DFT results

## Cs1 F4 K2 Tl1 (Cm)
r2SCAN-L results
conventional cell volume (16 atoms): 353.4 Å³

## Ta3Ru (Pm-3n)
PBEsol results
conventional cell volume (Z = 2): 133.1 Å³

## B4 Co4 Y1 (P4₂/n)
r²SCAN results
conventional cell volume: 180.2 Å³
number of atoms in the cell: 18

## Au1 Mn3 Ta2 (P6₃/mmc)
HSE06 results
conventional cell volume (Z = 2): 167.5 Å³

## Rh1 Ta1 (P2₁/m)
PBEsol results
conventional cell volume (4 atoms): 62.14 Å³

## Au1 Cu4 Mn1 (Pmmm)
r²SCAN results
conventional cell volume: 78.66 Å³
number of formula units Z: 1

## La1 Ni4 Sc1 (F4̄3m)
PBEsol results
conventional cell volume (Z = 4): 348.4 Å³

## Co3Ni (Pm-3m)
r2SCAN+rVV10 results
conventional cell volume: 42.36 Å³
number of atoms in the cell: 4

## Hf1 Zn4 Zr1 (Immm)
MACE-MPA-0 (machine-learned potential) results
conventional cell volume: 205.7 Å³
number of formula units Z: 2

## Cd1 La1 Lu1 O6 Si1 (R3)
WC results
conventional cell volume (hexagonal axes): 358.0 Å³
number of formula units Z: 3

## NaAgTe (Cmme)
PBEsol results
conventional cell volume: 367.1 Å³
number of formula units Z: 4
volume per atom: 30.59 Å³

## O4 Ru1 Ta1 (P2₁/c)
PBEsol results
conventional cell volume (12 atoms): 120.6 Å³

## Cs1 Li1 O4 S1 (Pna2₁)
r2SCAN0 results
conventional cell volume (Z = 4): 448.3 Å³

## Ag2 O6 Te1 Zr1 (C2/m)
r2SCAN+rVV10 results
conventional cell volume (Z = 2): 243.4 Å³

## Be2 Ge3 O8 (Pmn2₁)
r²SCAN results
conventional cell volume (Z = 2): 223.3 Å³

## C₄H₁₀ONBr (P2₁/c)
r2SCAN+rVV10 results
conventional cell volume: 608.6 Å³
number of formula units Z: 4

## Nb1 Si4 Ti1 (Amm2)
PBEsol results
conventional cell volume (12 atoms): 171.2 Å³

## ordered Al₀.₇₅Ga₀.₂₅As₀.₇₅Sb₀.₂₅ (Pm)
PET-MAD-S 1.6 (machine-learned potential) results
conventional cell volume (8 atoms): 195.3 Å³

## Cu1 Mo6 Ti5 (Immm)
r²SCAN results
conventional cell volume (Z = 2): 367.6 Å³

## MoNiAl2 (P4/mmm)
TM results
conventional cell volume (Z = 1): 53.67 Å³

## Al1 Cd2 Cu1 Te4 (I4̄2m)
r²SCAN results
conventional cell volume (16 atoms): 497.0 Å³

## demicheleite-(Cl) (BiSCl) (Pnma)
r2SCAN+D3(BJ) results
conventional cell volume (12 atoms): 308.9 Å³

## Ac1 H1 O1 (F4̄3m)
PBEsol results
conventional cell volume: 199.7 Å³
number of atoms in the cell: 12

## Si3 Ti2 Zr3 (Cmcm)
r²SCAN results
conventional cell volume: 573.6 Å³
number of atoms in the cell: 32

## K1 La1 O6 Zr2 (P4/mmm)
PBEsol results
conventional cell volume (10 atoms): 139.2 Å³
volume per atom: 13.92 Å³

## CuPtSn8 (C222)
PET-MAD-S 1.6 (machine-learned potential) results
conventional cell volume: 481.8 Å³
number of formula units Z: 2

## ordered YInSe₂.₅S₀.₅ (Cm)
r2SCAN+D3(BJ) results
conventional cell volume (20 atoms): 562.4 Å³

## gamma''-NbNi3 (I4/mmm)
SevenNet-0 (machine-learned potential) results
conventional cell volume (Z = 2): 99.76 Å³

## Ga1 Pt1 Y2 (P2₁/m)
r²SCAN results
conventional cell volume (8 atoms): 183.4 Å³

## Se5 Tl2 (C2/m)
HSEsol results
conventional cell volume (Z = 2): 377.9 Å³

## monoclinic Sr₂ZnWO₆
MACE-MPA-0 (machine-learned potential) results
conventional cell volume (Z = 2): 261.9 Å³

## Ge1 Hf2 Se8 Zr1 (Cmmm)
SevenNet-l3i5 (machine-learned potential) results
conventional cell volume: 637.5 Å³
number of formula units Z: 2